Calculated properties

Cs5SiP3 [Pnma] by r²SCAN → r2SCAN gap without SOC 1.09 eV
SrLaAuTe2S [Cmcm] by r²SCAN → r2SCAN gap without SOC 1.06 eV
Rb2LiAsO4 [Cmc2_1] by r²SCAN → r2SCAN gap without SOC 4.58 eV
Cs4Ga2Se5 [P-1] by r²SCAN → r2SCAN gap without SOC 2.71 eV
NaAsBr4 [C2/c] by r²SCAN → r2SCAN gap without SOC 2.97 eV
Bi2TeSCl2 [P3m1] by r²SCAN → r2SCAN gap without SOC 1.26 eV
CaSb3O(PO4)3 [P2_1/m] by r²SCAN → r2SCAN gap without SOC 2.53 eV
TlIBr2 [R-3m] by r²SCAN → r2SCAN gap without SOC 1.68 eV
Sr4Hf3O10 [Cmce] by r²SCAN → r2SCAN gap without SOC 4.81 eV
Lu2(CN2)3 [R32] by r²SCAN → r2SCAN gap without SOC 4.05 eV
RbInBr2 [Pmmn] by r²SCAN → r2SCAN gap without SOC 2.84 eV
MgZn3F8 [Cm] by r²SCAN → r2SCAN gap without SOC 4.78 eV
Zr(SeO3)2 [P2_1/c] by r²SCAN → r2SCAN gap without SOC 4.33 eV
Na2SiO3 [Cmc2_1] by r²SCAN → r2SCAN gap without SOC 4.64 eV
Cs2GaAlSe4 [C2] by r²SCAN → r2SCAN gap without SOC 3.15 eV
C15H10ClFO [P-1] by r²SCAN → r2SCAN gap without SOC 2.28 eV
Rb2AgSrCl5 [Cmc2_1] by r²SCAN → r2SCAN gap without SOC 3.63 eV
Cs4PoO4 [P-1] by r²SCAN → r2SCAN gap without SOC 2.57 eV
C5H3BrN2S [P2_1/c] by r²SCAN → r2SCAN gap without SOC 3.49 eV
LiHgSBr [Pmma] by r²SCAN → r2SCAN gap without SOC 3.13 eV
ZnScInF6 [P312] by r²SCAN → r2SCAN gap without SOC 4.10 eV
BaV(BF4)F6 [Pnma] by r²SCAN → r2SCAN gap without SOC 3.30 eV
MgGeF6 [R-3] by r²SCAN → r2SCAN gap without SOC 7.20 eV
Na3Sr3TcO8 [R-3m] by r²SCAN → r2SCAN gap without SOC 1.00 eV